Calculations on MgZr3 (P-6m2) with WC yield a cell volume (4 atoms) of 90.07 Å³.

Calculations on In₃CuLa₆ (Pnnm) with r²SCAN yield a cell volume (Z = 2) of 632.2 Å³ and a volume per atom of 31.61 Å³.

With revTPSS, we obtain for Sc₂GeTe (P6₃/mmc) a cell volume of 180.5 Å³, a number of formula units Z of 2 and a volume per atom of 22.56 Å³.

With r²SCAN, we obtain for Pt₇Zr (Fm-3m) a cell volume of 506.2 Å³ and a number of atoms in the cell of 32.

Calculations on AlGa₄P₃As₂ (Imm2) with MACE-MPA-0 (machine-learned potential) yield a cell volume of 437.8 Å³ and a number of formula units Z of 2.

With r2SCAN+U, we obtain for Mg₃₀CuSrO₃₂ (P4/mmm) a cell volume of 613.1 Å³, a number of formula units Z of 1 and a volume per atom of 9.580 Å³.

With WC, we obtain for LaRbO₂ (R-3m) a cell volume (hexagonal axes, 12 atoms) of 230.5 Å³.

Calculations on AlInCTe (R3m) with MACE-MPA-0 (machine-learned potential) (remark: doubtful: it relaxed to a cell whose proportions differ from the given one's by over 8%) yield a cell volume (hexagonal axes) of 243.1 Å³ and a number of atoms in the cell of 12.

Calculations on hollandite-type V₄KO₈ with r²SCAN yield a cell volume of 287.6 Å³ and a number of formula units Z of 2.

Calculations on NiCr₄AgTe₈ (F-43m) with r²SCAN (remark: doubtful) yield a cell volume of 1447 Å³ and a number of atoms in the cell of 56.

Calculations on quaternary Heusler CoFeCrGe (F-43m) with LDA yield a cell volume of 173.9 Å³ and a number of atoms in the cell of 16.

With GGA-PBEsol, we obtain for AlIn₃P₃Sb (Cm) a cell volume of 418.7 Å³ and a number of formula units Z of 2.

Calculations on InHg₂AuTe₄ (I-42m) with GGA-PBEsol yield a cell volume of 537.3 Å³, a number of formula units Z of 2 and a volume per atom of 33.58 Å³.

Calculations on CrLi₂O₃ (C2/m) with r2SCAN+U yield a cell volume of 395.5 Å³, a number of formula units Z of 8 and a volume per atom of 8.240 Å³.

Calculations on NiAsS (P2₁/c) with r²SCAN yield a cell volume (12 atoms) of 188.9 Å³.

With r2SCAN+rVV10, we obtain for In₃LiBr₆ (Fm-3m) a cell volume of 1179 Å³ and a number of formula units Z of 4.

Calculations on SiGe₅O₁₂ (Cm) with GGA-PBEsol yield a cell volume (Z = 2) of 524.7 Å³.

Calculations on Tl₆SI₄ (P4/mnc) with SCAN yield a cell volume (Z = 2) of 835.6 Å³.

With CHGNet 0.3.0 (machine-learned potential), we obtain for Fe₃CrLi₄O₈ (P2/m) a cell volume of 150.7 Å³, a number of formula units Z of 1 and a volume per atom of 9.421 Å³.

Calculations on In3GaSe4I4 (P1) with HSE06+D3(BJ) yield a cell volume of 382.6 Å³, a number of formula units Z of 1 and a volume per atom of 31.89 Å³.

Calculations on TaCa₂RbO₅ (Immm) with r²SCAN yield a cell volume of 263.1 Å³ and a number of formula units Z of 2.

Calculations on CdAg₂GeSeTe₃ (P1) with r²SCAN (remark: doubtful: a label or description may not fit the structure that was computed) yield a cell volume of 245.4 Å³ and a number of formula units Z of 1.

Calculations on Nb₂Ta₃TiGe₃ (R3) with GGA-PBEsol yield a cell volume (hexagonal axes, 27 atoms) of 473.9 Å³.

Calculations on SnTiSr₃O₇ (I4mm) with r2SCAN+rVV10 yield a cell volume of 323.0 Å³ and a number of formula units Z of 2.

Calculations on CuAl₂ (I4₁/amd) with PET-OMAD-S (machine-learned potential) yield a cell volume (12 atoms) of 176.2 Å³.

With r2SCAN+rVV10, we obtain for ReTaO₆ (P2₁) a cell volume of 206.2 Å³ and a number of atoms in the cell of 16.

With GGA-PBE, we obtain for hcp Ir (P63/mmc) a cell volume of 29.16 Å³ and a number of atoms in the cell of 2.

Calculations on AlGaS₂ (P-6m2) with PET-OMAD-S+D3(BJ) (machine-learned potential) yield a cell volume of 162.2 Å³, a number of atoms in the cell of 8 and a volume per atom of 20.27 Å³.

Calculations on NiSr₂F₆ (P-3m1) with LDA+U yield a cell volume (9 atoms) of 107.3 Å³.

Calculations on CsH2AsO4 (Fdd2) with r2SCAN+rVV10 yield a cell volume (Z = 8) of 992.0 Å³.

Calculations on LuYSi₂O₇ (C2/c) with MACE-MPA-0 (machine-learned potential) yield a cell volume of 575.6 Å³ and a number of formula units Z of 4.

Calculations on Fe₂GaV (P4/mmm) with r²SCAN yield a cell volume of 45.65 Å³, a number of atoms in the cell of 4 and a volume per atom of 11.41 Å³.